Computed values

## TiSi₃C₄ (P4̄m2)
MS2 results
orientationally averaged effective hole mass (harmonic average): 0.683 mₑ

## CsRbLi₃Br₅ (Cm)
PET-OMat-S+D3(BJ) (machine-learned potential) results
lowest optical phonon frequency at Γ (imaginary shown as negative): 35.71 cm^-1

## Rh₃IrGa₄ (P4/mmm)
r2SCAN results
Fermi-level density of states g(E_F) in the presence of SOC: 0.37 per eV per atom

## Hf₃Co₈Zn (R3m)
r2SCAN results
ħω_p: 2.84 eV
root mean square (RMS) electron velocity on the Fermi surface: 2.02 ×10⁵ m/s
ρ_0λ product: 16.2 ×10⁻¹⁶ Ω m²
ħω_p,min: 2.79 eV
maximum plasma frequency: 2.86 eV
ρλ product along the best axis: 15.5 ×10⁻¹⁶ Ω m²